Calculated properties

We ran r2SCAN+rVV10 on NiVMgLi5As4 (I222) and found that its magnetization M is 0.0 Bohr magnetons per atom.
When Cu3Sc2Si (P6_3/mmc) is calculated with r²SCAN, the ρ × λ (worst axis) is 20.8 ×10⁻¹⁶ Ω m².
We ran r²SCAN on an isolated Cu impurity in α-Nb2C (Pnma) (remark: it replaces Nb) and found that its solution energy E_sol at solute saturation is 2.60 eV and its relaxation volume ΔV_rel is -4.0 Å³ per solute atom.
When InPO4 (C222_1) is calculated with r²SCAN, the average QTAIM charge of In is 2.06 e, the average QTAIM charge of P is 3.88 e and the average QTAIM charge of O is -1.49 e.
When Au5Mn (Pmmn) (magnetic ordering: ferromagnetic) is calculated with PBEsol, the near-Fermi-level density of states (DOS, window half-width ≈ 0.4 eV) is 0.385 states/eV per atom, the spin polarisation in the vicinity of the Fermi level is -29.19 % and the highest spin moment of any atom is 3.958 μB.
We ran r2SCAN+rVV10 shifted to the HSE06 gap on C22H32CuF2N4O6 (P-1) and found that its n (λ = 589 nm, E at 31° to b) is 1.54, its refractive index n at 47° from [100] (λ = 589 nm) is 1.70 and its RI at 589 nm (37° from the c axis) is 1.73.
When TlK3Cs2Br6 (C2/m) is calculated with r2SCAN+rVV10 shifted to the HSE06 gap, the direct-transition absorption onset at α = 1 × 10⁴ cm⁻¹ is 4.84 eV, the theoretical E_onset − Eg is 0.08 eV, the direct-transition absorption onset at α = 10 × 10⁴ cm⁻¹ is 5.23 eV, the coefficient of direct absorption for 589 nm light is 0.00 per μm and the photovoltaic efficiency limit of a 0.5 μm film from direct optical transitions is 0.0 %.
When an In-on-W antisite in W2InAgO8 (P2/c) is calculated with r2SCAN with HSE06 band edges (remark: further charges may be stable), the number of unpaired electrons in the -1 charge state is 2, the number of unpaired electrons in the -2 charge state is 1 and the number of unpaired electrons in the -3 charge state is 0.00.
When Sn2Hf5C3 (R-3m) is calculated with r²SCAN, the hafnium 5d occupation number per atom is 2.9, the tin 5s occupation number per atom is 1.4, the tin 5s band centre (filled states only, Fermi level at zero) is -7.92 eV, the tin 5p occupation number per atom is 2.8, the tin 5p band centre (filled states only, Fermi level at zero) is -3.43 eV and the carbon 2p occupation number per atom is 3.3.
When the C12H12CdN12(101) surface (P-1) (terminated by half a plane of N, with C, half a plane of N and C beneath, from the bulk band edges) is calculated with r2SCAN+rVV10, the conduction band minimum below the vacuum level is 1.9 eV.
We ran r²SCAN on NbCo2Rh (P4/mmm) and found that its imaginary dielectric function ε2 (interband only) at 3 eV is 31 and its imaginary dielectric function ε2 (interband only) at 5 eV is 8.8.
When TiUAlO6 (P-31c) is calculated with r2SCAN+U, the energy above the hull (EAH) is 5 meV atom⁻¹ and the mass density is 6.73 g/cm3.
When AlZnSbTe (P222_1) is calculated with r²SCAN, the mass density is 4.87 g/cm3 and the cohesive energy (E_coh) is 2.84 eV atom⁻¹.
We ran r2SCAN+U on MnIn(BF4)F2 (C2) and found that its single-crystal elastic constant C11 is 21.8 GPa, its single-crystal elastic constant C12 is 18.7 GPa, its single-crystal elastic constant C13 is 10.3 GPa, its single-crystal elastic constant C22 is 21.9 GPa, its single-crystal elastic constant C23 is 4.2 GPa and its single-crystal elastic constant C33 is 20.7 GPa.
When H in an interstitial position in hexagonal antiperovskite Ba3SbN is calculated with r2SCAN+rVV10 with HSE06 band edges, the (−/+) transition level above the valence band is 1.23 eV.
We ran r2SCAN+rVV10 on Cd2MgSb6 (F222) and found that its E_form is -0.1 eV atom⁻¹.
When AlInBeTe2Se2 (C2) is calculated with MACE-MPA-0 (machine-learned potential), the Hill-averaged shear modulus GH is 21.40 GPa, the Young's modulus (Voigt–Reuss–Hill average) is 54.42 GPa, the maximum zone-centre phonon frequency ω_max of the modelled cell is 452.7 cm-1, the mixing energy relative to BeInAlSe4 and BeInAlTe4 in the I-4 structure is 11.64 meV atom⁻¹, the polycrystalline Poisson's ratio ν (Hill average) is 0.272 and the longitudinal sound velocity vl (polycrystalline) is 3.794 km s⁻¹.
We ran r2SCAN+rVV10 with HSE06 band edges on I-42d MgGeAs2(110) on I-42d CdSiAs2(110), fit 2 (remark: this method missed its lab check) and found that its valence band offset of MgGeAs2 with respect to CdSiAs2 is -0.04 eV and its conduction band offset of MgGeAs2 with respect to CdSiAs2 is 0.02 eV.
When CdRbBr3 (Pnma) is calculated with r2SCAN+rVV10, the single-crystal elastic constant C11 is 28.4 GPa, the single-crystal elastic constant C12 is 17.2 GPa, the single-crystal elastic constant C13 is 17.0 GPa, the single-crystal elastic constant C22 is 39.2 GPa, the single-crystal elastic constant C23 is 16.1 GPa and the single-crystal elastic constant C33 is 34.7 GPa.
We ran PBEsol on CoRuVSi3 (R3m) and found that its E_form is -0.4 eV atom⁻¹.
When K6Si2OS6 (P2_1/c) is calculated with r2SCAN+rVV10, the E_form is -1.6 eV atom⁻¹.
When TaOI2 (C2/m) is calculated with r2SCAN+rVV10, the O quadrupolar coupling magnitude is 1.11 MHz and the highest-frequency O NQR line is 0.332 MHz.
When Rh9RuCr2 (P4/mmm) is calculated with r²SCAN, the E_form is -0.1 eV atom⁻¹.
We ran r²SCAN on the BeCa2SiF2(0001) surface (P6_3/mmc) and found that its surface ionization energy is 2.3 eV.
We ran r²SCAN on KCuHF6 (P1) and found that its EFG tensor eigenvalue Vzz for K is 1.39 ×10²¹ V/m², its potassium electric field gradient (EFG) asymmetry parameter is 0.93, its K quadrupolar coupling magnitude is 2.02 MHz, its highest-frequency K NQR line is 1.15 MHz, its EFG tensor eigenvalue Vzz for Cu is -3.72 ×10²¹ V/m² and its copper electric field gradient (EFG) asymmetry parameter is 0.09.
We ran r2SCAN+rVV10 on Sn5AgTe6 (C2/m) and found that its EFG tensor eigenvalue Vzz for Ag is -0.86 ×10²¹ V/m² and its silver electric field gradient (EFG) asymmetry parameter is 0.13.
When negative charge carriers (e⁻) in SnSrBa2S4 (Imma) is calculated with HSE06 + SOC, the maximum PF/τ at 300 K with a Seebeck coefficient of at least 100 μV/K in magnitude is 4.0 ×10¹⁰ W/(m K² s).
When CoTi3 (P6_3/mmc) is calculated with r²SCAN, the minimum optical phonon frequency ω_min at the Γ point (imaginary modes negative) is -158.7 cm-1.
We ran r2SCAN+rVV10 on SbAsTe3 (C2/m) and found that its average frequency weighted by the Sb partial VDOS is 98 cm-1, its average frequency weighted by the As partial VDOS is 120 cm-1 and its average frequency weighted by the Te partial VDOS is 91 cm-1.
We ran r2SCAN+U on FeMnY2O6 (P2_1/c) (temperature: 300) and found that its four-phonon contribution to the total scattering rate of heat-carrying phonons at 300 K (BTE, r2SCAN+U) is 5.5 % and its mean free path at which the normalized cumulative κph reaches 0.5 at 300 K in r²SCAN+U BTE calculations is 37.1 nm.
We ran r2SCAN + SOC on hole transport in CuPN2 (I-42d) and found that its thermoelectric power at 900 K and a carrier density of 1e+18 cm⁻³ is 904 μV K⁻¹, its thermoelectric power at 900 K and a carrier density of 1e+19 cm⁻³ is 705 μV K⁻¹, its thermoelectric power at 900 K and a carrier density of 1e+20 cm⁻³ is 507 μV K⁻¹ and its thermoelectric power at 900 K and a carrier density of 1e+21 cm⁻³ is 309 μV K⁻¹.
When a film of Co3Mn on a-ZrO2 is calculated with r²SCAN (remark: a learned potential made the glass; this method failed a lab check: effective work function on HfO₂), the EWF is 4.342 eV.